Simulation summary

cubic Cs2KAuF6 in Fm-3m by MACE-MPA-0 (machine-learned potential) -> lowest zone-center optical phonon frequency (negative if imaginary) -107.9 1/cm
Zn5S3SeTe in R3m by Stillinger-Weber (force field) -> lowest zone-center optical phonon frequency (negative if imaginary) 46.55 1/cm
hexagonal PtAu15 in P-6m2 by DFT-PBEsol -> lowest zone-center optical phonon frequency (negative if imaginary) 29.14 1/cm
trigonal MoSeTe in P-3m1, lattice parameters set to ZrSeTe values by rVV10 -> lowest zone-center optical phonon frequency (negative if imaginary) 14.98 1/cm
tetragonal BaCaSb in P4/nmm by DFT-PBEsol -> lowest zone-center optical phonon frequency (negative if imaginary) 44.57 1/cm
TaMoIr2 in Cmmm by PET-OMAD-S (machine-learned potential) -> lowest zone-center optical phonon frequency (negative if imaginary) 103.4 1/cm
monoclinic ZrTiTa4Mo6 in C2/m, 7.5 GPa by PET-OMat-S (machine-learned potential) -> lowest zone-center optical phonon frequency (negative if imaginary) 108.1 1/cm
tetragonal HfSc3Ta4Ga4 in I4mm by SevenNet-0 (machine-learned potential) -> lowest zone-center optical phonon frequency (negative if imaginary) 28.75 1/cm
tetragonal Cd4SnSe5 in I4/mmm, uniaxial ε_[110] = +2%, ε_⊥ = 0 by PET-MAD-S 1.6 (machine-learned potential) -> lowest zone-center optical phonon frequency (negative if imaginary) 29.57 1/cm
orthorhombic K2Li2TiTe4 in C222 by DFT-PBEsol -> lowest zone-center optical phonon frequency (negative if imaginary) 24.10 1/cm
orthorhombic VPd2 in Cmcm, lattice parameters set to VCu2 values by DFT-PBEsol -> lowest zone-center optical phonon frequency (negative if imaginary) 144.9 1/cm
trigonal SrMgCu2Si2 in P-3m1 by PET-OMAD-S (machine-learned potential) -> lowest zone-center optical phonon frequency (negative if imaginary) 100.4 1/cm
tetragonal YHf2Rh3 in P4/mmm by DFT-PBEsol -> lowest zone-center optical phonon frequency (negative if imaginary) 54.07 1/cm
rhombohedral In5P4Sb in R3m by MACE-MPA-0 (machine-learned potential) -> lowest zone-center optical phonon frequency (negative if imaginary) 29.96 1/cm
cubic Au3Sn in Fm-3m by DFT (LDA) -> lowest zone-center optical phonon frequency (negative if imaginary) 92.45 1/cm
tetragonal ReAlSn in P4/nmm by PET-OMAD-S (machine-learned potential) -> lowest zone-center optical phonon frequency (negative if imaginary) 99.46 1/cm